crystal  space group  functional  result
C<sub>4</sub>H<sub>4</sub>N<sub>2</sub>O<sub>3</sub>  P2<sub>1</sub>/c, No. 14  r2SCAN+rVV10  electrons per atom (filled shells, C 2p) 2.2; band centre from the valence band top (filled shells, C 2p) -5.82 eV; electrons per atom (filled shells, H 1s) 0.6; band centre from the valence band top (filled shells, H 1s) -6.17 eV; electrons per atom (filled shells, O 2p) 4.6; band centre from the valence band top (filled shells, O 2p) -2.91 eV
LaCuIn<sub>4</sub>  Cmcm, No. 63  r2SCAN  electrons per atom (filled shells, In 5s) 1.1; band centre from the Fermi level (filled shells, In 5s) -5.58 eV; electrons per atom (filled shells, In 5p) 2.0; band centre from the Fermi level (filled shells, In 5p) -3.18 eV